Computed values

Formula & Symmetry & System & experimental value & Theory & Remark & Result \\
\hline
potassium vanadium fluoride K$_5$V$_3$F$_{14}$ & Cccm, orthorhombic & - & K5V3F14 (chiolite type, P4/mnc): ordered moment 0.8 μB (single crystal, for V, 4.2 K, V(1) site, approximate, antiparallel to V(2), neutron diffraction) & r2SCAN+U & - & largest sphere-integrated spin magnetic moment 1.55 μB; average spin splitting in the highest 1 eV of occupied states 0.020 eV; average spin splitting within 1 eV above the conduction band minimum 0.009 eV; min E(other magnetic orders) − min E(altermagnetic orders) 0.0 meV per magnetic atom \\
Li-Ca-Ni compound LiCa$_4$Ni & C2/c, monoclinic & - & - & r2SCAN+rVV10 & - & cell volume per atom 31.2 A^3/atom \\
CaSnO3 & - & (110) film, about 12 Å thick (on the ordered crystal's own axes) & - & HISS & - & E$_{vac}$ − E$_{VBM}$ 7.27 eV \\
luzonite-type InGa$_3$N$_4$ & - & n-type carriers & - & HSE06 with spin–orbit coupling & - & Seebeck coefficient at 600 K and a carrier concentration of 1e+18 cm⁻³ -352 μV K⁻¹; Seebeck coefficient at 600 K and a carrier concentration of 1e+19 cm⁻³ -169 μV K⁻¹; Seebeck coefficient at 600 K and a carrier concentration of 1e+20 cm⁻³ -52 μV K⁻¹ \\
zirconium palladium phosphide ZrPd$_5$P & P4/mmm, tetragonal & - & - & r2SCAN meta-GGA & - & abs. cross section per particle volume (small sphere in water, 400–700 nm) 13 μm²/μm³; abs. cross section per particle volume (small sphere in water, 700–1350 nm) 3.0 μm²/μm³ \\
WMoSe4 & P-6m2 & - & - & r2SCAN+rVV10 & - & nearest-neighbour Mo–Se distance 2.53 angstrom; nearest-neighbour W–Se distance 2.53 angstrom \\
Ce-Mg-Zn compound CeMgZn$_2$ & Fm$\bar{3}$m, cubic & - & - & r2SCAN meta-GGA & - & magnetic moment at the Ce site 0.88 μB \\
MnB$_2$SiO$_6$ & R$\bar{3}$, rhombohedral & - & - & HSE06 hybrid DFT & - & net magnetic moment μ 0.50 μB per atom \\
RbLi2F3 & I4/mmm & - & - & HSE06 hybrid DFT & - & calculated direct band gap 9.479 eV; hole effective mass (harmonic mean over directions) 2.209 m₀; G$_{Hill}$ 18.39 GPa; Hill-averaged Young's modulus 48.95 GPa; elastic constant C$_{11}$ 74.29 GPa; elastic constant C$_{12}$ 70.77 GPa \\
Zr-Co-Ga compound Zr$_2$CoGa & P2$_1$/m, monoclinic & (100) face, 10.2 Å thick film & - & HSE06 hybrid DFT & - & density of states within about 0.2 eV of the Fermi energy 0.359 states/eV per atom \\
Co2(TeO3)Cl2 & P21/m & - & - & r2SCAN+U+rVV10 & - & hole density-of-states effective mass 4.3 m₀; valence band effective density of states N$_v$ at 300 K 2.2e+20 per cm³; energy separation to the next valence band of the same spin 0.02 eV \\
Li2PbGeS4 & I-42m & +2.4% uniaxial strain along [001] & unstrained Li2PbGeS4 (tetragonal, I-42m): band gap 2.41 eV & HSE06 hybrid DFT & - & calculated energy gap 2.99 eV \\
alpha-nickel(II) molybdate & - & - & - & r2SCAN+U & - & rms vibrational amplitude of O in the a direction at 298 K 0.088 angstrom; RMS atomic displacement (O, b axis, 298 K) 0.090 angstrom; u$_{rms}$,∥c(O, 298 K) 0.088 angstrom \\
Ca3Cu2Sn2P4 & P-3m1 & (0001) surface & - & r2SCAN+rVV10 & - & E$_{vac}$ − E$_{VBM}$ 3.75 eV \\
Cs$_5$SiP$_3$ & Pnma, orthorhombic & - & - & HSE06 hybrid DFT & - & calculated minimum direct energy gap 1.76 eV; calculated electronic band gap E$_g$ with SOC included 1.51 eV \\
Ag-Ga compound Ag$_3$Ga & Pmmn, orthorhombic & - & - & r2SCAN meta-GGA & - & calculated energy gap 0.00 eV \\
scandium osmium germanide ScOsGe & P$\bar{6}$2m, hexagonal & (0001) face & - & r2SCAN meta-GGA & - & specific surface energy 2.17 J m⁻² \\
silver scandium zirconium selenide AgScZrSe$_4$ & Imma, orthorhombic & - & - & r2SCAN+rVV10 and r2SCAN & - & α$_e$ 0.741; electron polaron binding energy 20 meV; electron polaron mass 0.31 m₀; dimensionless Fröhlich hole–phonon coupling constant 0.873; E$_{bind}$ of the hole polaron 24 meV; h⁺ polaron eff. mass 0.41 m₀ \\
MnScAlS$_2$Se$_2$ & P1, triclinic & - & - & DFT (PBEsol) & - & enthalpy of formation -0.98 eV/atom \\
Hf-Zr-Au compound Hf$_2$ZrAu & P4/mmm, tetragonal & - & - & r2SCAN meta-GGA & - & density of states at the Fermi level with spin-orbit coupling 0.72 per eV per atom \\
Pd-Cu-Au compound Pd$_3$Cu$_5$Au$_3$ & Cm, monoclinic & - & - & r2SCAN meta-GGA & metallic, and in good metals electrons carry most of the heat & B/G 3.89; longitudinal sound velocity 4.12 km/s; v$_t$ 1.80 km/s; mean acoustic wave velocity 2.03 km/s; θ$_{Debye}$ 250 K; lower limit of lattice thermal conductivity 0.73 W m⁻¹ K⁻¹ \\
Ba-Sr-Ca-Ir compound BaSr$_2$CaIr$_4$ & Pm, monoclinic & superlattice, 2/2 stacking & - & r2SCAN meta-GGA & - & ρ$_{calc}$ 8.366 g cm⁻³; mean distance to the closest neighbouring atom 2.718 angstrom; unit-cell parameter a 5.662 angstrom; lattice parameter b 4.553 angstrom; unit-cell edge length c 17.27 angstrom; cell angle beta (conventional cell) 90.11 deg \\
Na2MnTi2Se6 & C2/m & - & - & r2SCAN meta-GGA & - & calculated energy gap 0.30 eV \\
Ta-Co compound Ta$_2$Co & I4/mcm, tetragonal & - & - & r2SCAN meta-GGA & - & shear modulus μ 82 GPa; Young's modulus 221 GPa \\
Mg-Sc-Hf-Zr compound Mg$_4$Sc$_6$HfZr & I4/mmm, tetragonal & (001) in-plane biaxial strain of -2% & - & r2SCAN meta-GGA & - & unit-cell parameter a 4.520 angstrom; unit-cell edge length c 27.32 angstrom; ρ$_{calc}$ 3.789 g cm⁻³; mean distance to the closest neighbouring atom 3.182 angstrom; shortest Mg–neighbor distance in the first coordination shell 3.192 angstrom; maximum distance from Mg to its first-shell neighbors 3.261 angstrom \\
lanthanum indium sulfide La$_5$InS$_4$ & I4/m, tetragonal & - & - & r2SCAN+rVV10 & - & Drude plasma frequency 2.96 eV; Fermi velocity v$_F$ (rms) 4.85 ×10⁵ m/s; bulk resistivity × electron mean free path 28.3 ×10⁻¹⁶ Ω m²; ω$_p$,min 2.68 eV; largest principal value of ω$_p$ 3.45 eV; resistivity–mean free path product along the best axis 21.4 ×10⁻¹⁶ Ω m² \\
Y-Fe-Co compound Y$_2$Fe$_{15}$Co$_2$ & R$\bar{3}$m, rhombohedral & - & - & r2SCAN meta-GGA & - & magnetic moment at the Y site -0.37 μB; magnetic moment at the Co site 2.05 μB \\
Pm-3m YPd3(110) on Pnma YScO3(001) & - & - & - & r2SCAN+rVV10 & - & minimum distance across the interface d$_{min}$ 2.17 angstrom \\
lanthanum bismuth chloride LaBiCl$_6$ & C2/m, monoclinic & - & - & r2SCAN+rVV10 & - & Bader partial charge averaged over La sites 2.13 e; Bader partial charge averaged over Bi sites 1.79 e; Bader partial charge averaged over Cl sites -0.65 e \\
cubic quadruple perovskite SrMn$_7$O$_{12}$ & - & - & - & r2SCAN+U & - & magnetic moment at the O site -0.04 μB \\
bismuth aluminum molybdenum oxide Bi$_3$AlMo$_2$O$_{12}$ & C2/c, monoclinic & - & - & r2SCAN meta-GGA & - & B/G 2.05; longitudinal sound velocity 4.47 km/s; v$_t$ 2.43 km/s; mean acoustic wave velocity 2.71 km/s; θ$_{Debye}$ 338 K; lower limit of lattice thermal conductivity 0.91 W m⁻¹ K⁻¹ \\
lanthanum chromium borate (LaCr$_3$(BO$_3$)$_4$) & R32, rhombohedral & 600 K & - & r2SCAN+U & - & third-order anharmonic force in classically sampled thermal configurations as a percent of the harmonic force 18; four-phonon scattering as a percentage of all scattering of heat-carrying phonons 24; coherences' conductivity κ$_C$ as a percentage of total lattice thermal conductivity 18 \\